Simulation summary

At the r²SCAN with HSE06 band edges level, an Ag monovacancy in Ag2ZnIn2S5 (space group Cm, No. 8) (under growth conditions most conducive to the defect, on the 2a site at (0.21, 0, 0.21)) shows a formation energy with Fermi level at valence band top (charge +1) of 1.34 eV, a formation energy with Fermi level at valence band top (charge 0) of 0.77 eV and a formation energy with Fermi level at valence band top (charge -1) of 0.88 eV.
At the HSE06 level, SrZr2F11 (space group Ibam) shows a calculated gap of one spin of 8.48 eV.
At the r²SCAN level, LaYbSeS2 (space group Cmc2_1, No. 36) shows an elastic Debye temperature of 285.8 K.
At the r²SCAN+rVV10 level, CrNbS5 (space group P2_1/m, No. 11) shows an elastic constant (C44) of 28.4 GPa, an elastic constant (C55) of 20.9 GPa, an elastic constant (C66) of 29.7 GPa, an elastic constant (C15) of -12.5 GPa, an elastic constant (C25) of -2.6 GPa and an elastic constant (C35) of -8.7 GPa.
According to r²SCAN, AgGaSn (space group P4/nmm) has a nearest neighbours (Ag–Ga) of 2.75 Å and a nearest neighbours (Ag–Sn) of 2.87 Å.
According to r²SCAN+rVV10, CrNbSe5 (space group P21/m) has a barrier to sliding of 5.27 meV/Å² and a barrier to sliding, at the harder gap if there are two of 5.27 meV/Å².
At the optB88-vdW level, NaAuTe (space group F-43m, No. 216) shows a lowest optical phonon at the zone centre (negative if imaginary) of 87.16 cm⁻¹.
At the LDA level, ordered In0.2Al0.8Sb (space group I-4, No. 82) shows a formation energy of -0.18 eV per atom.
At the r²SCAN+rVV10 level, ordered Na1.5Li1.5Sb (space group P-4m2, No. 115) shows a density of 3.28 g/cm³, an energy above competing phases of 22 meV/atom and a cohesive energy of 2.37 eV/atom.
At the r²SCAN level, Ca2RhIr3Sb4 (space group P-4m2, No. 115) shows a magnetisation of 0.024 T and a spin polarisation at Fermi level of 14 %.
According to r²SCAN, ScHfRuIr (space group F-43m, No. 216) has a formation energy of -0.99 eV per atom.
At the HSE06 level, Ga(NH2)F2 (space group P2_12_12_1, No. 19) shows a calculated band gap of 5.84 eV.